Computed values

When LiMgHgF6 [C2/c] is calculated with r²SCAN, the electron mass (at 7° from [10−1]) is 9.7 m_e, the electron mass (along b) is 13 m_e and the electron mass (at 22° from the normal to the bc plane) is 18 m_e.
We ran r²SCAN+rVV10 on monoclinic ordered Na0.5Li0.5Te0.5Se1.5 [P2_1/m, No. 11] and found that its volume is 24.9 Å³ per atom.
When tetragonal Cu2AlBS4 [I-4, No. 82] (calculated at 300 K) is calculated with r²SCAN, the median free path (heat carriers) is 180 nm, the median speed (heat carriers) is 3.3 km/s and the median lifetime (heat carriers) is 52 ps.
When triclinic Sr2Co3O8 [P-1, No. 2] is calculated with r²SCAN+U, the bulk modulus is 134 GPa.
We ran r²SCAN on Zn substituting for B (next to 1 F and 3 O) in BiB2O4F [P32] (1 in 6) and found that its substitution energy is 5.08 eV.
When orthorhombic ordered GeTe0.5Se0.5 [Pmc2_1, No. 26] is calculated with r²SCAN with spin–orbit coupling (remark: The undoped crystal's own electrons and holes change the coefficient by 10 μV/K or more up to 10¹⁹ per cm³ at 600 K and up to 10²⁰ at 900 K, and the second set's often at heavier doping and lower temperature too. Those values hang on the gap, and on giving electrons and holes the same relaxation time. r2SCAN usually makes a gap too narrow. HSE06 gives these bands a gap of 0.36 eV), the undoped conductivity over relaxation time (300 K) is 0.017 ×10¹⁸ per Ω m s, the undoped conductivity over relaxation time (600 K) is 0.78 ×10¹⁸ per Ω m s and the undoped conductivity over relaxation time (900 K) is 3.7 ×10¹⁸ per Ω m s.
We ran r²SCAN on orthorhombic ZrOS [Pnma, No. 62] and found that its formation energy is -2.67 eV per atom.
We ran r²SCAN+U on triclinic CuNi2TeO6 [P1, No. 1] (calculated at 600 K) and found that its lattice thermal conductivity is 4.0 W/(m K), its isotopically pure lattice thermal conductivity is 4.0 W/(m K), its lattice thermal conductivity in 100 nm grains is 3.0 W/(m K), its lattice thermal diffusivity is 1.1 mm²/s, its isochoric heat capacity is 3.65 MJ/(m³ K) and its heat capacity weighted anharmonic linewidth percent of frequency is 3.8.
We ran r²SCAN on orthorhombic Y4GaCSb [Cmcm, No. 63] and found that its field gradient Vzz (Sb) is -9.95 ×10²¹ V/m², its field gradient's asymmetry (Sb) is 0.09, its quadrupole coupling size (Sb) is 131 MHz and its highest NQR line (Sb) is 39.1 MHz.
We ran r²SCAN on tetragonal MgIr2Ge2 [P4/nmm, No. 129] and found that its unscreened plasma energy of free electrons is 4.36 eV, its least unscreened plasma energy over polarisations is 3.18 eV, its lowest plasmon is 19.15 eV, its plasmonic quality −ε1/ε2 at 633 nm is 0.13, its sunlight absorbed by an opaque piece is 42 % and its daylight through a 10 nm film is 23 %.
When tetragonal CaMg8Cu4 [I4/mmm, No. 139] is calculated with r²SCAN, the shear modulus is 26.0 GPa, the Young's modulus is 67.5 GPa, the Poisson ratio is 0.30, the density is 3.33 g/cm³, the hydrostatic bulk modulus is 55.2 GPa and the universal anisotropy index is 1.1.
When Ba2Ag3Zn4Sn [P-4m2] is calculated with r²SCAN, the electrons per atom (filled shells, Sn 5s) is 1.8, the band centre from the Fermi level (filled shells, Sn 5s) is -7.26 eV, the electrons per atom (filled shells, Sn 5p) is 3.9 and the band centre from the Fermi level (filled shells, Sn 5p) is -2.46 eV.